Q: What does r²SCAN give for chalcopyrite zinc tin arsenide?
A: The unit cell volume is 404.6 Å³ and the number of atoms in the cell is 16.

Q: What does r²SCAN give for ordered Bi$_{2}$PSe$_{1.5}$S$_{0.5}$ (space group Cm, monoclinic)?
A: The unit cell volume (20 atoms) is 545.7 Å³.

Task: estimate the GGA-PBEsol result for VSi$_{4}$C$_{5}$ (space group R3m, rhombohedral).
Answer: unit cell volume (hexagonal axes, 30 atoms) 316.2 Å³

Q: What does AM05 give for yttrium scandium aluminum nitride (Y$_{2}$Sc$_{2}$AlN$_{5}$) (space group R$\bar{3}$m, rhombohedral)?
A: The unit cell volume (hexagonal axes) is 354.9 Å³ and the number of atoms in the cell is 30.

Task: estimate the GGA-PBE result for Te$_{2}$MoO$_{9}$ (space group Cmmm, orthorhombic).
Answer: unit cell volume 363.1 Å³ and number of atoms in the cell 24

Task: estimate the GGA-PBEsol result for the Ag-In-Ga compound Ag$_{3}$InGa$_{3}$ (space group P6$_{3}$/mmc, hexagonal).
Answer: unit cell volume (14 atoms) 267.0 Å³

Q: What does MACE-MPA-0 (machine-learned potential) give for ZrBa$_{2}$GeO$_{6}$ (space group P4/mmm, tetragonal)?
A: The unit cell volume (10 atoms) is 140.8 Å³ and the volume per atom is 14.08 Å³.

Q: What does GGA-PBE give for PtPbSTe (space group R3m)?
A: The unit cell volume (hexagonal axes) is 303.2 Å³ and the number of formula units Z is 3.

Task: estimate the r2SCANh result for TcBa$_{2}$Si$_{7}$O$_{18}$ (space group P312, trigonal).
Answer: unit cell volume (Z = 1) 361.5 Å³

Q: What does GGA-PBEsol give for the W-Co-Pt compound WCoPt (space group Imm2, orthorhombic)?
A: The unit cell volume (6 atoms) is 80.90 Å³.

Q: What does rigid-ion Morse (force field) give for GeSiO4 (space group P2)?
A: The unit cell volume is 259.1 Å³ and the number of formula units Z is 3.

Q: What does SevenNet-0 (machine-learned potential) give for strontium palladium arsenide (SrPd$_{2}$As$_{2}$) (space group I4/mmm, tetragonal)?
A: The unit cell volume (Z = 2) is 204.8 Å³ and the volume per atom is 20.48 Å³.

Q: What does r²SCAN give for vanadium chromium phosphide (VCrP) (space group P$\bar{6}$2m, hexagonal)?
A: The unit cell volume (Z = 3) is 106.3 Å³.

Task: estimate the PBE+U result for potassium holmium chromium oxide (KHoCrO$_{4}$) (space group P2$_{1}$2$_{1}$2$_{1}$, orthorhombic).
Answer: unit cell volume (28 atoms) 371.8 Å³

Task: estimate the GGA-PBE result for Co2FeSi (space group Fm-3m).
Answer: unit cell volume (16 atoms) 177.9 Å³

Q: What does r2SCAN+rVV10 give for lanthanum palladium arsenide (LaPdAs) (space group P6$_{3}$/mmc, hexagonal)?
A: The unit cell volume (Z = 2) is 132.8 Å³.